DFT results

Rb$_4$HCl$_3$ (space group P4/mmm, tetragonal)
functional: PBE
theoretical min. direct gap: 3.640 eV